Ca1 Cd1 F4 (space group P4/mmm) was studied in r²SCAN shifted to the HSE06 gap, where its long-wavelength refractive index equals 1.52, its ε_inf equals 2.32, its refractive index at a wavelength of 589 nm equals 1.53, its optical birefringence (λ → ∞) equals 0.000, its birefringence at 589 nm equals 0.000 and its reciprocal dispersive power equals 83. C₁₃H₁₂N₄O₇ (space group P1̄) was studied in r²SCAN+rVV10 shifted to the HSE06 gap, where its long-wavelength refractive index equals 1.86, its ε_inf equals 3.45, its refractive index at a wavelength of 589 nm equals 1.97, its optical birefringence (λ → ∞) equals 0.617, its birefringence at 589 nm equals 0.773 and its reciprocal dispersive power equals 7.6. TlAg2AlSe4 (space group I-4) was studied in r²SCAN+rVV10 shifted to the HSE06 gap, where its long-wavelength refractive index equals 2.93, its ε_inf equals 8.58, its refractive index at a wavelength of 589 nm equals 3.90, its optical birefringence (λ → ∞) equals 0.010, its birefringence at 589 nm equals 0.000 and its direct absorption onset at α = 1 μm⁻¹ equals 1.09 eV. Within r²SCAN shifted to the HSE06 gap+SOC, Br4 K2 Pb1 (space group Cmmm) is found to have a long-wavelength refractive index of 1.82, an ε_inf of 3.31, a refractive index at a wavelength of 589 nm of 1.89, an optical birefringence (λ → ∞) of 0.052, a birefringence at 589 nm of 0.065 and a reciprocal dispersive power of 15. Within r²SCAN+U shifted to the HSE06 gap, Gd1 Ni1 O2 (space group C2/m) is found to have a long-wavelength refractive index of 2.18, an ε_inf of 4.77, a refractive index at a wavelength of 589 nm of 2.34, an optical birefringence (λ → ∞) of 0.252, a birefringence at 589 nm of 0.394 and a reciprocal dispersive power of 8.3. Within r²SCAN shifted to the HSE06 gap, K2MgO2 (space group Ibam) is found to have a long-wavelength refractive index of 1.64, an ε_inf of 2.70, a refractive index at a wavelength of 589 nm of 1.67, an optical birefringence (λ → ∞) of 0.021, a birefringence at 589 nm of 0.024 and a reciprocal dispersive power of 35. Within r²SCAN+rVV10 shifted to the HSE06 gap, Bi3SBr7 (space group P3m1) is found to have a long-wavelength refractive index of 2.41, an ε_inf of 5.79, a refractive index at a wavelength of 589 nm of 2.58, an optical birefringence (λ → ∞) of 0.092, a birefringence at 589 nm of 0.117 and a reciprocal dispersive power of 10. Within r²SCAN+rVV10 shifted to the HSE06 gap, C13H10Cl2N2PdS (space group P-1) is found to have a long-wavelength refractive index of 2.11, an ε_inf of 4.46, a refractive index at a wavelength of 589 nm of 2.44, an optical birefringence (λ → ∞) of 0.838, a birefringence at 589 nm of 1.378 and a direct absorption onset at α = 1 μm⁻¹ of 2.33 eV. Cl6 Cs2 Na1 Tb1 (space group Fm3̄m) was studied in r²SCAN+rVV10 shifted to the HSE06 gap (remark: 4f levels left out), where its long-wavelength refractive index equals 1.68, its ε_inf equals 2.81, its refractive index at a wavelength of 589 nm equals 1.70, its reciprocal dispersive power equals 45, its direct absorption onset at α = 1 μm⁻¹ equals 6.72 eV and its calculated blueshift of the absorption onset from the bandgap equals 0.17 eV. Within r²SCAN shifted to the HSE06 gap, silver fluoroborate (AgBF₄) (space group Cmcm) is found to have a long-wavelength refractive index of 1.44, an ε_inf of 2.06, a refractive index at a wavelength of 589 nm of 1.44, an optical birefringence (λ → ∞) of 0.011, a birefringence at 589 nm of 0.011 and a reciprocal dispersive power of 95. Within r²SCAN shifted to the HSE06 gap, KH5 (space group Imm2) is found to have a long-wavelength refractive index of 1.59, an ε_inf of 2.52, a refractive index at a wavelength of 589 nm of 1.63, an optical birefringence (λ → ∞) of 0.165, a birefringence at 589 nm of 0.197 and a reciprocal dispersive power of 18. Within r²SCAN+rVV10 shifted to the HSE06 gap, Ba2InSbS5 (space group Cmc21) is found to have a long-wavelength refractive index of 2.59, an ε_inf of 6.72, a refractive index at a wavelength of 589 nm of 2.85, an optical birefringence (λ → ∞) of 0.198, a birefringence at 589 nm of 0.296 and a direct absorption onset at α = 1 μm⁻¹ of 2.49 eV. Ag3 Cl4 Cu1 (space group I4̄2m) was studied in r²SCAN+rVV10 shifted to the HSE06 gap, where its long-wavelength refractive index equals 2.08, its ε_inf equals 4.31, its refractive index at a wavelength of 589 nm equals 2.19, its optical birefringence (λ → ∞) equals 0.182, its birefringence at 589 nm equals 0.143 and its direct absorption onset at α = 1 μm⁻¹ equals 2.40 eV. Br4 Cl2 Cs2 Hf1 (space group C2/m) was studied in r²SCAN+rVV10 shifted to the HSE06 gap, where its long-wavelength refractive index equals 1.86, its ε_inf equals 3.44, its refractive index at a wavelength of 589 nm equals 1.90, its optical birefringence (λ → ∞) equals 0.046, its birefringence at 589 nm equals 0.055 and its reciprocal dispersive power equals 26. Within r²SCAN+rVV10 shifted to the HSE06 gap, Br8 Na1 Tc2 (space group P1̄) is found to have a long-wavelength refractive index of 2.54, an ε_inf of 6.45, a refractive index at a wavelength of 589 nm of 2.59, an optical birefringence (λ → ∞) of 0.620, a birefringence at 589 nm of 0.545 and a direct absorption onset at α = 1 μm⁻¹ of 1.17 eV. Within r²SCAN+rVV10 shifted to the HSE06 gap, Cs1 S2 Se1 Ti1 (space group P1̄) is found to have a long-wavelength refractive index of 2.47, an ε_inf of 6.10, a refractive index at a wavelength of 589 nm of 3.01, an optical birefringence (λ → ∞) of 0.594, a birefringence at 589 nm of 1.274 and a direct absorption onset at α = 1 μm⁻¹ of 1.95 eV. Within r²SCAN+U+rVV10 shifted to the HSE06 gap, Bi1 Cl6 Mn1 Tl1 (space group P3̄1c) is found to have a long-wavelength refractive index of 1.95, an ε_inf of 3.80, a refractive index at a wavelength of 589 nm of 2.02, an optical birefringence (λ → ∞) of 0.031, a birefringence at 589 nm of 0.035 and a reciprocal dispersive power of 20. Within r²SCAN shifted to the HSE06 gap, Ag1 Ge1 S3 Sc1 (space group Pnma) is found to have a long-wavelength refractive index of 2.92, an ε_inf of 8.55, a refractive index at a wavelength of 589 nm of 3.50, an optical birefringence (λ → ∞) of 0.188, a birefringence at 589 nm of 0.623 and a direct absorption onset at α = 1 μm⁻¹ of 2.08 eV. Within r²SCAN+rVV10 shifted to the HSE06 gap, Cl6 Pb4 Se1 (space group Cm) is found to have a long-wavelength refractive index of 2.39, an ε_inf of 5.71, a refractive index at a wavelength of 589 nm of 2.54, an optical birefringence (λ → ∞) of 0.053, a birefringence at 589 nm of 0.068 and a reciprocal dispersive power of 12. Within r²SCAN+rVV10 shifted to the HSE06 gap, C₂₄H₂₄CuN₆O₈S₂ (space group P1̄) is found to have a long-wavelength refractive index of 1.94, an ε_inf of 3.78, a refractive index at a wavelength of 589 nm of 2.11, an optical birefringence (λ → ∞) of 0.698, a birefringence at 589 nm of 1.004 and a direct absorption onset at α = 1 μm⁻¹ of 2.56 eV. Within r²SCAN+rVV10 shifted to the HSE06 gap, CsCdAuTe2 (space group Cmme) is found to have a long-wavelength refractive index of 2.50, an ε_inf of 6.27, a refractive index at a wavelength of 589 nm of 2.73, an optical birefringence (λ → ∞) of 0.125, a birefringence at 589 nm of 0.144 and a direct absorption onset at α = 1 μm⁻¹ of 2.89 eV. calcium perrhenate (CaRe₂O₈) (space group P3̄m1) was studied in r²SCAN+rVV10 shifted to the HSE06 gap, where its long-wavelength refractive index equals 1.93, its ε_inf equals 3.71, its refractive index at a wavelength of 589 nm equals 1.97, its optical birefringence (λ → ∞) equals 0.006, its birefringence at 589 nm equals 0.008 and its reciprocal dispersive power equals 30. Within r²SCAN+rVV10 shifted to the HSE06 gap, C6H16Cl4CoN2 (space group C2/c) is found to have a long-wavelength refractive index of 1.59, an ε_inf of 2.53, a refractive index at a wavelength of 589 nm of 1.61, an optical birefringence (λ → ∞) of 0.017, a birefringence at 589 nm of 0.018 and a reciprocal dispersive power of 65. Within r²SCAN shifted to the HSE06 gap, O6 Rb3 Sb1 Sr2 (space group C2/m) is found to have a long-wavelength refractive index of 1.78, an ε_inf of 3.16, a refractive index at a wavelength of 589 nm of 1.81, an optical birefringence (λ → ∞) of 0.021, a birefringence at 589 nm of 0.022 and a reciprocal dispersive power of 36.